Calculated properties

## cubic Rh3ZnB in Pm-3m, No. 221
r2SCAN results
unit cell volume (5 atoms): 65.65 Å³

## orthorhombic BaPdGe2 in Pmmn, No. 59
r2SCAN results
unit-cell volume (8 atoms): 193.9 Å³
volume per atom: 24.24 Å³

## (C4H8O2)(Cl2) in C2/m
r2SCAN results
unit cell volume (32 atoms): 342.4 Å³

## K2Al3 in I4/mmm
HISS+SOC results
volume of the conventional unit cell (20 atoms): 607.5 Å³

## hexagonal Mg2PtSi in P63/mmc, No. 194
r2SCAN results
conventional cell volume (Z = 2): 134.8 Å³

## Bi3SbAs2 in Cm
r2SCAN results
cell volume V (12 atoms): 368.5 Å³

## GeSi3O8 in C2/m
LDA results
unit cell volume: 193.7 Å³
number of formula units Z: 2

## orthorhombic BaMnON in Cmcm, No. 63
r2SCAN results
conventional cell volume (Z = 4): 266.7 Å³
volume per atom: 16.67 Å³

## rhombohedral NaYbS2 in R-3m, No. 166
r2SCAN results
unit cell volume (hexagonal axes): 259.4 Å³
number of formula units Z: 3

## tetragonal SnTe3 in P4/mmm, No. 123
r²SCAN+rVV10 results
volume of the conventional unit cell: 127.2 Å³
number of formula units Z: 1

## tetragonal AlB4N5 in I-4m2, No. 119
r2SCAN results
conventional cell volume: 133.9 Å³
number of atoms in the cell: 20
volume per atom: 6.695 Å³

## Sr3Ag2Zn2P4 in P-3m1
r2SCAN results
cell volume V (Z = 1): 245.2 Å³

## cubic BN
PBE results
unit cell volume (Z = 4): 48.09 Å³

## wurtzite GeC
PBEsol+D3(BJ) results
unit cell volume (4 atoms): 47.56 Å³
volume per atom: 11.89 Å³

## triclinic Ag2Pd(SO4)2 in P-1, No. 2
r2SCAN results
unit-cell volume: 184.9 Å³
number of atoms in the cell: 13

## trigonal Mg2AsI3Br4 in P-3, No. 147
HSE06 results
unit cell volume: 778.2 Å³
number of atoms in the cell: 20

## tetragonal YNi2RuB in P4/mmm, No. 123
r2SCAN results
cell volume V: 66.00 Å³
number of formula units Z: 1
volume per atom: 13.20 Å³

## tetragonal PbZnSe2 in P4/mmm, No. 123
MS-B86bl results
unit cell volume (4 atoms): 99.05 Å³

## monoclinic Ga5P3As2 in C2, No. 5
r2SCAN results
unit-cell volume (20 atoms): 424.0 Å³

## tetragonal Ti3V2C3N2 in I4/mmm, No. 139
MACE-MPA-0 (machine-learned potential) results
unit cell volume: 190.9 Å³
number of atoms in the cell: 20
volume per atom: 9.546 Å³

## triclinic YAsSe4 in P-1, No. 2
r²SCAN+rVV10 results
volume of the unit cell: 330.4 Å³
number of formula units Z: 2

## La2YLi3O6 in C2/m
PBEsol results
volume of the unit cell (Z = 2): 397.7 Å³

## NaLiCa2F6 in R3
r2SCAN results
unit cell volume (hexagonal axes): 398.7 Å³
number of formula units Z: 3

## cubic Li2InSn in F-43m, No. 216
r2SCAN results
unit-cell volume: 349.1 Å³
number of formula units Z: 4

## cubic SnTe
PBEsol results
conventional cell volume (8 atoms): 249.0 Å³

## WC-type TaC
MACE-MPA-0 (machine-learned potential) results
cell volume V: 23.20 Å³
number of formula units Z: 1
volume per atom: 11.60 Å³

## tetragonal K3TiCl2F4 in I-4m2, No. 119
r²SCAN+U results
volume of the unit cell: 449.4 Å³
number of atoms in the cell: 20
volume per atom: 22.47 Å³

## tetragonal LaPd2O4 in I41/a, No. 88
r2SCAN results
volume of the unit cell: 362.9 Å³
number of atoms in the cell: 28

## monoclinic ZrS3 in P21/m, No. 11
PET-OMat-S+D3(BJ) (machine-learned potential) results
unit cell volume (8 atoms): 161.2 Å³
volume per atom: 20.15 Å³

## monoclinic La3ScGe3 in P21/c, No. 14
r2SCAN results
volume of the unit cell: 774.5 Å³
number of formula units Z: 4

## tetragonal Ba2HfSe4 in I4/mmm, No. 139
r2SCAN results
unit cell volume: 436.0 Å³
number of atoms in the cell: 14

## triclinic Na4P2Se6 in P-1, No. 2
r²SCAN+rVV10 results
cell volume V: 312.0 Å³
number of formula units Z: 1